Q: What does DFT-r2SCAN give for K3Sc3TiS8 (R-3m)?
A: The unit cell volume (hexagonal axes) is 1070 Å³ and the number of formula units Z is 3.

Task: estimate the revTPSS result for MoRhP (P-62m).
Answer: volume of the unit cell (Z = 3) 121.0 Å³

Task: estimate the DFT-r2SCAN result for FeNiPt (Imm2).
Answer: volume of the conventional unit cell 76.80 Å³ and number of atoms in the cell 6

Task: estimate the PET-MAD-S 1.6 (machine-learned potential) result for LaRuPb (P4/nmm).
Answer: cell volume V 155.5 Å³ and number of formula units Z 2

Task: estimate the DFT-r2SCAN result for Pt2Ga2O7 (C2/m).
Answer: cell volume V (44 atoms) 519.2 Å³ and volume per atom 11.80 Å³

Q: What does r²SCAN+U give for SnVO2 (C2/m)?
A: The cell volume (8 atoms) is 109.0 Å³ and the volume per atom is 13.63 Å³.

Q: What does MS-B86bl give for HfTiN2O (I4mm)?
A: The volume of the unit cell is 158.2 Å³ and the number of formula units Z is 2.

Task: estimate the DFT-r2SCAN result for Sc3WRe5 (P63/mcm).
Answer: conventional cell volume (Z = 4) 624.2 Å³

Q: What does DFT-r2SCAN give for Au3In2Sb2 (C2/m)?
A: The volume of the unit cell (Z = 2) is 336.8 Å³ and the volume per atom is 24.06 Å³.

Task: estimate the DFT-r2SCAN result for Na2Sn5Bi (I4/mmm).
Answer: unit cell volume 428.3 Å³, number of atoms in the cell 16 and volume per atom 26.77 Å³

Task: estimate the DFT-r2SCAN result for Pd5S8 (F-43m).
Answer: cell volume V (52 atoms) 1000 Å³

Q: What does DFT-PBEsol give for HCrO2 (Pm)?
A: The unit-cell volume (Z = 1) is 33.18 Å³.

Q: What does DFT-r2SCAN give for Ti3W3Al2C4 (P-3m1)?
A: The unit cell volume is 147.5 Å³, the number of atoms in the cell is 12 and the volume per atom is 12.29 Å³.

Q: What does DFT-r2SCAN give for Ba12SrAu5 (Immm)?
A: The unit cell volume is 1706 Å³ and the number of formula units Z is 2.

Task: estimate the DFT-r2SCAN result for Sr2CuO2Cl (R-3m).
Answer: volume of the unit cell (hexagonal axes) 382.7 Å³ and number of formula units Z 3

Q: What does DFT-r2SCAN give for Li7TaO6 (P1)?
A: The unit cell volume is 124.9 Å³, the number of formula units Z is 1 and the volume per atom is 8.920 Å³.